Simulation summary

diamond-cubic Ge [Fd-3m], Mg on Ge's site, in the growth that favours it most / r²SCAN with HSE06 band edges (remark: further charges may be stable) / formation energy with Fermi level at valence band top (charge 0): 2.10 eV / formation energy with Fermi level at valence band top (charge -1): 2.24 eV / formation energy with Fermi level at valence band top (charge -2): 2.56 eV
GePb₂ [P3m1, No. 156] / DFT (r2SCAN) / calculated band gap: 0.0 eV
CsInUTe3 [P21/m] / r²SCAN+rVV10 / magnetisation: 0.12 T / spin polarisation at Fermi level: 71 %
FrLiMgPo₂ [I4̄m2, No. 119] / r²SCAN+rVV10 / mean Bader basin volume (Fr): 45.0 Å³ / mean Bader basin volume (Li): 4.1 Å³ / mean Bader basin volume (Mg): 8.1 Å³ / mean Bader basin volume (Po): 61.6 Å³
Au₂InSc₃ [P4/mmm, No. 123] / DFT (r2SCAN) / electrons per atom (filled shells, Sc 3d): 1.9 / band centre from the Fermi level (filled shells, Sc 3d): -2.24 eV / electrons per atom (filled shells, Au 5d): 9.6 / band centre from the Fermi level (filled shells, Au 5d): -5.25 eV / electrons per atom (filled shells, In 5s): 1.2 / band centre from the Fermi level (filled shells, In 5s): -6.05 eV
L12 FePd₃ / DFT (LDA) / net magnetic moment: 1.0 μB/atom; vs expt.: saturation moment per atom = 1 μB (Cu3Au type, approximate value)
InPb₈Rb₅ [R3̄m, No. 166], holes / HSE06 + spin-orbit coupling / Seebeck coefficient at 600 K (doping 1e+18 per cm³): 144 μV/K / Seebeck coefficient at 600 K (doping 1e+19 per cm³): 435 μV/K / Seebeck coefficient at 600 K (doping 1e+20 per cm³): 261 μV/K / Seebeck coefficient at 600 K (doping 1e+21 per cm³): 58 μV/K
Ba₃LaO₄ [I4/mmm, No. 139] / DFT (r2SCAN) / mean Bader charge (Ba): 1.35 e / mean Bader charge (La): 1.86 e / mean Bader charge (O): -1.48 e
AlCV₂ MAX phase, dilute Cu solute / DFT (r2SCAN) (remark: it replaces Al; with a chemical potential of -0.67 eV for the replaced atom) / heat of solution from its element: 0.32 eV
C28H30N4O14S2 [P-1] / r²SCAN+rVV10 / nearest neighbours (H–O): 0.98 Å / nearest neighbours (H–N): 1.03 Å / nearest neighbours (C–H): 1.08 Å / nearest neighbours (C–O): 1.24 Å / nearest neighbours (C–N): 1.33 Å / nearest neighbours (C–C): 1.36 Å
B₂PSb [Pmc2₁, No. 26] / hybrid DFT (HSE06) / calculated band gap: 0.9 eV
scheelite O₄SrW [I4₁/a, No. 88], uniaxial [110] strain of -1.6% / DFT-PBEsol / lowest optical phonon at the zone centre (negative if imaginary): 66.59 cm⁻¹ / mean electronic relative permittivity: 3.640 / long-wavelength refractive index (mean over directions): 1.908; vs expt.: unstrained O4SrW (scheelite, I41/a): refractive index = 1.8853 (single crystal, at 589.3 nm, along c, minimum deviation prism)
KAgAu2F8 [I-4] / DFT (r2SCAN) / distance to the next valence band: 0.20 eV
Nb₂SSe [Cm, No. 8], biaxially strained by -2% in the (001) plane / DFT (r2SCAN) / volume: 16 Å³/atom
Sn3P4 [P-43m] / DFT (r2SCAN) / net magnetic moment: 0.0 μB/atom
Sc8Te [P-62m] / DFT (r2SCAN) / mean linear thermal expansion (100 K): 7.8 ppm/K / mean linear thermal expansion (200 K): 10.7 ppm/K / mean linear thermal expansion (300 K): 11.4 ppm/K / mean linear thermal expansion (400 K): 11.8 ppm/K / mean linear thermal expansion (500 K): 11.9 ppm/K / mean linear thermal expansion (700 K): 12.2 ppm/K
ZnF2 [Pbcn] / DFT (r2SCAN) / hole mass (along b): 3.0 m_e / hole mass (along a): 5.0 m_e / hole mass (along c): 9.0 m_e
In₂RhZr [I4/mmm, No. 139] / DFT (r2SCAN) / mean interband ε2 from 800 to 2500 nm: 40
RuPtCoNi5 [P4/mmm] / SevenNet-0 (machine-learned potential) / volume: 12 Å³/atom
Ba4IrO6 [R-3c] / hybrid DFT (HSE06) / calculated band gap: 1.6 eV
SrZn4Ga2 [Cmmm] / DFT (r2SCAN) / electrons per atom (filled shells, Zn 3d): 10 / band centre from the Fermi level (filled shells, Zn 3d): -7.74 eV / electrons per atom (filled shells, Ga 4s): 1.5 / band centre from the Fermi level (filled shells, Ga 4s): -6.68 eV / electrons per atom (filled shells, Ga 4p): 3.2 / band centre from the Fermi level (filled shells, Ga 4p): -2.83 eV
Br₄LiMnTl [I4̄, No. 82] / hybrid DFT (HSE06) / sizes of the largest moments within atomic spheres (Mn): 4.47 μB
Br₂Cl₄Cs₂Te [I4/mmm, No. 139] / GW (G₀W₀@PBEsol) / calculated band gap: 3.9 eV
CuPd₆Ta [P4/mmm, No. 123] / DFT (r2SCAN) / absorption of a small sphere in water (400 to 700 nm): 9.9 μm²/μm³ / absorption of a small sphere in water (700 to 1350 nm): 3.3 μm²/μm³